First-principles data

Task: estimate the r²SCAN result for the Mn(2p) photoemission peak of hexagonal Mn5Si3 (space group P63/mcm) (reference: ferromagnetic MnP, in space group 62).
Answer: BE relative to E_F 638.48 eV, ΔBE -0.22 eV, initial-state core-level shift -0.63 eV and final-state screening contribution to the chemical shift 0.41 eV

Q: What does r²SCAN give for the Sn 3d core level of SrCa2Sn9 (space group P4/mmm) (reference: white tin, in space group 141)?
A: The BE relative to E_F is 484.88 eV, the ΔBE is -0.02 eV, the initial-state core-level shift is -0.05 eV and the final-state screening contribution to the chemical shift is 0.03 eV.